formula  space group  theory  result
triclinic MgMnSiO5  P-1  r2SCAN+U  average phonon frequency of the Mg atoms 268 1/cm; average phonon frequency of the Mn atoms 354 1/cm; average phonon frequency of the Si atoms 569 1/cm; average phonon frequency of the O atoms 510 1/cm
hexagonal Li2BaSiO4  P6_3cm  r²SCAN  average phonon frequency of the Li atoms 441 1/cm; average phonon frequency of the Ba atoms 95 1/cm; average phonon frequency of the Si atoms 582 1/cm; average phonon frequency of the O atoms 447 1/cm
Zn2NiV3O8  C2  r2SCAN+U  average phonon frequency of the Zn atoms 188 1/cm; average phonon frequency of the Ni atoms 227 1/cm; average phonon frequency of the V atoms 284 1/cm; average phonon frequency of the O atoms 457 1/cm
Ca3Sc2(SeO3)6  R-3c  r²SCAN  average phonon frequency of the Ca atoms 185 1/cm; average phonon frequency of the Sc atoms 282 1/cm; average phonon frequency of the Se atoms 254 1/cm; average phonon frequency of the O atoms 427 1/cm
tetragonal In2GeTe  I-42d  r2SCAN+rVV10  average phonon frequency of the In atoms 108 1/cm; average phonon frequency of the Ge atoms 173 1/cm; average phonon frequency of the Te atoms 101 1/cm
SrRhRuO6  P312  r²SCAN  average phonon frequency of the Sr atoms 115 1/cm; average phonon frequency of the Rh atoms 254 1/cm; average phonon frequency of the Ru atoms 252 1/cm; average phonon frequency of the O atoms 427 1/cm
KMnSb  P4/nmm  r2SCAN+rVV10  average phonon frequency of the K atoms 117 1/cm; average phonon frequency of the Mn atoms 148 1/cm; average phonon frequency of the Sb atoms 106 1/cm
rhombohedral CaSnSe3  R-3  r2SCAN+rVV10  average phonon frequency of the Ca atoms 170 1/cm; average phonon frequency of the Sn atoms 125 1/cm; average phonon frequency of the Se atoms 133 1/cm